Simulation summary

Formula	Space group	Functional	Remark	Result
CaCuW2O8	P-1	r2SCAN	-	total spin moment 0.00 μB per formula unit
monoclinic Bi<sub>16</sub>NiTi<sub>15</sub>O<sub>56</sub>	#5	r2SCAN	-	total magnetization per formula unit 0.00 μB
Na2SiAs2	Ibam	r2SCAN+rVV10	-	net magnetic moment 0.00 μB per formula unit
trigonal Li<sub>2</sub>FeS<sub>2</sub>	#156	r2SCAN+rVV10	the magnetic order is undecided	total spin moment 0.00 μB per formula unit
Fe2BO4	Fd-3m	r2SCAN+U	-	total magnetic moment 9.00 μB/formula unit
cubic Gd<sub>3</sub>SnC	#221	r2SCAN	-	magnetic moment 21.86 μB/formula unit
V2Ir3Cu3	P-4m2	WC	another spin order may be lower	magnetic moment 1.43 μB per formula unit
orthorhombic KLi<sub>2</sub>FeO<sub>3</sub>	#63	r2SCAN+U	-	net magnetic moment 0.00 μB/formula unit
KNaMnH6	P42/mmc	AM05	another spin order may be lower	total magnetization per formula unit 3.00 μB
monoclinic ZrVO<sub>4</sub>	#13	r2SCAN	-	magnetic moment per formula unit 0.00 μB
orthorhombic NiFe<sub>3</sub>O<sub>6</sub>	#65	r2SCAN+rVV10	not the ground state	net moment per formula unit 8.0 μB
orthorhombic Ce<sub>2</sub>SnS<sub>5</sub>	#55	r2SCAN	-	total magnetic moment 1.96 μB per formula unit
HeCoF3	P4/mbm	r2SCAN+U	-	magnetic moment per formula unit 0.00 μB
tetragonal K<sub>3</sub>Bi<sub>2</sub>O<sub>2</sub>F<sub>5</sub>	#129	r2SCAN	-	magnetic moment per formula unit 0.00 μB
monoclinic Mn<sub>3</sub>Sb<sub>2</sub>As	#15	r2SCAN	-	total magnetic moment 11.12 μB per formula unit
monoclinic Gd<sub>16</sub>Bi<sub>2</sub>O<sub>27</sub>	#12	r2SCAN	the magnetic order is undecided	magnetic moment 14.00 μB/formula unit
tetragonal FeV<sub>2</sub>InN	#123	PBEsol	another spin order may be lower	net moment 1.76 μB/formula unit
monoclinic TaVSe<sub>4</sub>	#10	rev-vdW-DF2	another spin order may be lower	total magnetization 1.23 μB per formula unit
NaNiF4	Cmc21	r2SCAN	the magnetic order is undecided	magnetic moment per formula unit 1.00 μB
orthorhombic Ba<sub>3</sub>Pd<sub>4</sub>P<sub>4</sub>	#47	r2SCAN	-	total magnetic moment per formula unit 0.00 μB
Pt2F7	C2/c	r2SCAN+rVV10	-	net magnetic moment 0.00 μB per formula unit
trigonal SrMg<sub>2</sub>Sb<sub>2</sub>	#164	r2SCAN	-	total spin moment 0.00 μB per formula unit
rhombohedral TlBe<sub>2</sub>(BO<sub>3</sub>)F<sub>2</sub>	#155	r2SCAN	-	net moment per formula unit 0.00 μB
tetragonal Sc<sub>4</sub>Pt<sub>3</sub>	#123	PBEsol	-	magnetic moment 0.00 μB/formula unit